* orthorhombic SrSn4Te5 in Immm: r2SCAN+SOC (remark: The undoped crystal's own electrons and holes change the coefficient by 10 μV/K or more up to 10¹⁸ per cm³ at 600 K and up to 10¹⁹ at 900 K, and the second set's often at heavier doping and lower temperature too. Those values hang on the gap, and on giving electrons and holes the same relaxation time. r2SCAN usually makes a gap too narrow. HSE06 gives these bands a gap of 0.48 eV) intrinsic electrical conductivity divided by the relaxation time at 300 K 0.0016 ×10¹⁸ per Ω m s, intrinsic electrical conductivity divided by the relaxation time at 600 K 0.14 ×10¹⁸ per Ω m s, intrinsic electrical conductivity divided by the relaxation time at 900 K 0.99 ×10¹⁸ per Ω m s
* TaNbMo2 in P4/mmm: DFT-r2SCAN shortest Nb–Mo bond length 2.78 Å, shortest Ta–Mo bond length 2.79 Å
* monoclinic SrBi2O4(100)/rhombohedral NaScO2(10-14) heterojunction: r2SCAN+rVV10 with HSE06 band edges hole barrier from SrBi2O4 into NaScO2 0.378 eV, electron barrier from NaScO2 into SrBi2O4 -1.88 eV
* tetragonal HfVW in P4/nmm: MACE-MPA-0 (machine-learned potential) average volume per atom 17.2 Å³ per atom
* tetragonal MnFe2Co3 in P4/mmm: DFT-r2SCAN root-mean-square displacement of Mn along one axis at 298 K 0.058 Å, root-mean-square displacement of Fe along one axis at 298 K 0.057 Å, root-mean-square displacement of Co along one axis at 298 K 0.057 Å
* orthorhombic CsAgSe in Cmcm: r2SCAN+rVV10 shifted to the HSE06 gap long-wavelength index of refraction 2.07, high-frequency relative permittivity 4.29, n at 589 nm 2.21, birefringence in the long-wavelength limit 0.325, birefringence at a wavelength of 589 nm 0.471, Abbe number V_d 8.5
* cubic ZnTe(100)/orthorhombic PbZrO3(001) heterojunction: r2SCAN+rVV10 with HSE06 band edges hole barrier from ZnTe into PbZrO3 1.56 eV, electron barrier from PbZrO3 into ZnTe 0.0576 eV
* orthorhombic Ta2Mo3 in Fmmm: DFT (LDA) formation enthalpy -0.07 eV atom⁻¹
* orthorhombic AuAs2 in Pnnm: DFT-r2SCAN density of states at the Fermi energy 0.42 per eV per atom
* Nd4InSbS9 in P43212: HSEsol formation enthalpy -1.75 eV atom⁻¹
* triclinic C12H20ClN5 in P-1: r2SCAN+rVV10 hole mass along an axis tilted 9° from [101] 7.6 mₑ, hole effective mass at 5° from the b axis 17 mₑ, hole mass along an axis tilted 14° from [10−1] 25 mₑ
* tetragonal BaAu2Ga6 in P4/mmm: DFT-r2SCAN real permittivity ε′ at 633 nm -9.7, dielectric loss factor ε″ at 633 nm wavelength 21
* trigonal Nb2W2S7Se in P3m1, under +3.6% shear between [1-100] and [0001]: r2SCAN+D3(BJ) calculated energy band gap 0.00 eV
* CoTiO3 in R-3, at 600 K: r2SCAN+U cubic force at classical thermal amplitudes (% of harmonic) 21, % of heat-carrying phonon scattering from 4ph processes 11, percentage contribution of tunneling to thermal conductivity 16
* triclinic C13H11CuN3O2S in P-1: r2SCAN+rVV10 energy above the ground-state hull 207 meV per atom, cohesive energy 5.08 eV atom⁻¹, calculated density 1.82 g/cm³
* MnRhTiO6 in P-31c: r2SCAN+U bulk elastic modulus 218 GPa